Computed values

FeCoNi (P4/mmm, no. 123) by r²SCAN (remark: another spin order may be lower) => magnetic moment per formula unit 5.32 μB
TiVO4 (Pmc21, no. 26) by MS2 (remark: other calculations of this phase find no net moment) => magnetic moment per formula unit 1.00 μB
TbCuAl2 (Cmcm, no. 63) by r²SCAN (remark: 4f moments left out) => magnetic moment per formula unit 0.00 μB
Y3Cr7B2 (P63/mmc, no. 194) by GGA-PBE => magnetic moment per formula unit 0.11 μB
phosphoric anhydride (Fdd2, no. 43) by r2SCAN+rVV10 => magnetic moment per formula unit 0.00 μB
Fe2Co3Ni3 (P-4m2) by GGA-PBEsol (remark: another spin order may be lower) => magnetic moment per formula unit 12.14 μB
FeAlCrO4 (P4122, no. 91) by r²SCAN => magnetic moment per formula unit 1.00 μB
In2N (I-42d) by r²SCAN => magnetic moment per formula unit 0.00 μB
CoAg (R-3m, no. 166) by GGA-PBE (remark: another spin order may be lower) => magnetic moment per formula unit 1.77 μB
YMgNiAl3 (Cmcm) by r²SCAN => magnetic moment per formula unit 0.00 μB
LiPtF6 (R-3, no. 148) by r²SCAN => magnetic moment per formula unit 1.00 μB
BaPd3Hg2 (P6/mmm, no. 191) by r²SCAN => magnetic moment per formula unit 0.00 μB
Fe8Co2GaSn (I4/mmm, no. 139) by r²SCAN (remark: another spin order may be lower) => magnetic moment per formula unit 24.67 μB
dipotassium disulfide (P-62m, no. 189) by r2SCAN+rVV10 => magnetic moment per formula unit 0.00 μB
BaSrRu2O6 (Imm2, no. 44) by TPSS (remark: another spin order may be lower) => magnetic moment per formula unit 3.99 μB
KOs2O6 (Fd-3m) by PBE0 => magnetic moment per formula unit 0.13 μB
NaLi3(NH2)4 (I-4, no. 82) by r2SCAN+rVV10 => magnetic moment per formula unit 0.00 μB
LiY7Ni7TiF40 (P1, no. 1) by r2SCAN+U (remark: the magnetic order is undecided) => magnetic moment per formula unit 2.00 μB
antimony thiophosphate (P-1, no. 2) by r2SCAN+rVV10 => magnetic moment per formula unit 0.00 μB
CaPdIn5 (P4/mmm, no. 123) by GGA-PBEsol => magnetic moment per formula unit 0.00 μB
SrNbCN (P4/nmm) by r²SCAN => magnetic moment per formula unit 0.00 μB
Ho2AlS (R-3m) by r2SCAN+rVV10 (remark: 4f moments left out) => magnetic moment per formula unit 0.00 μB
Fe2VSn (Fm-3m, no. 225) by r2SCAN+rVV10 (remark: in its own antiferromagnetic order) => magnetic moment per formula unit 0.00 μB
CrNi6Si (P4/mmm, no. 123) by AM05 (remark: other calculations of this phase find no net moment) => magnetic moment per formula unit 1.95 μB
HgAlS2 (P-1, no. 2) by r2SCAN+rVV10 => magnetic moment per formula unit 0.00 μB
WSeS (P-6m2) by r2SCAN+rVV10 => magnetic moment per formula unit 0.00 μB
K3NaMg2F9 (P-3m1, no. 164) by r²SCAN => magnetic moment per formula unit 1.00 μB
UBi2 (Pnma) by GGA-PBEsol (remark: another spin order may be lower) => magnetic moment per formula unit 2.20 μB
B2 CoTi (Pm-3m, no. 221) by r²SCAN => magnetic moment per formula unit 0.89 μB
RbSr6N12 (I4/mmm, no. 139) by r2SCAN+rVV10 => magnetic moment per formula unit 0.00 μB
CoAlB4 (Cmmm, no. 65) by r²SCAN (remark: the magnetic order is undecided) => magnetic moment per formula unit 0.00 μB
Cu2ZnSnO4 (P-3m1, no. 164) by DFT-LDA => magnetic moment per formula unit 0.00 μB